First-principles data

| Formula | Space group | Method | Result |
|---|---|---|---|
| Rb3RuOF5 | I4mm | DFT (r2SCAN) | m_e* in the ab plane 19 m0 |
| CuNpO6Sr2 | C2/m | DFT (r2SCAN) | electron effective mass along b 2.8 m0; effective electron mass in the c direction 5.0 m0 |
| Br6HoNa3 | R3 | r2SCAN+rVV10 | m_e* in the ab plane 2.6 m0; effective electron mass in the c direction 14 m0 |
| Cl6LiMoNa2 | R3 | r2SCAN+U | m_e* in the ab plane 6.4 m0; effective electron mass in the c direction 2.5 m0 |
| Lu3O24Y13 | P1 | DFT (r2SCAN) | electron effective mass at 8° from the normal to the ab plane 0.54 m0; electron effective mass at 14° from [110] 0.55 m0; electron effective mass at 12° from [1−10] 0.56 m0 |
| Ca5Ga2As6 | Pbam | DFT (r2SCAN) | effective electron mass in the c direction 0.21 m0; electron effective mass along b 0.27 m0; electron effective mass m_e* along the a direction 1.4 m0 |
| Cl6CsNaRu | C2 | r2SCAN+rVV10 | electron eff. mass (19° off the (100) normal) 15 m0 |
| C6H6N4S2 | P21/c | r2SCAN+rVV10 | effective electron mass at 2° to the c direction 1.9 m0; electron eff. mass (2° off the (100) normal) 9.0 m0; electron effective mass along b 10 m0 |
| Na5NbP4Sr | Cc | DFT (r2SCAN) | electron effective mass at 14° from [101] 0.60 m0; electron effective mass along b 1.1 m0; [10−1]-direction electron mass 2.4 m0 |
| Sr2CmO4 | Pbam | DFT (r2SCAN) | electron effective mass along b 2.1 m0; effective electron mass in the c direction 4.0 m0; electron effective mass m_e* along the a direction 6.5 m0 |
| F6In2V | P21/c | r2SCAN+U | electron effective mass at 5° from the normal to the ab plane 0.69 m0; electron effective mass m_e* at 5° from a 5.4 m0; electron effective mass along b 16 m0 |
| Na2O19Ti9 | C2/m | DFT (r2SCAN) | electron effective mass along b 0.72 m0; electron effective mass m_e* at 20° from a 11 m0; electron effective mass at 20° from the normal to the ab plane 26 m0 |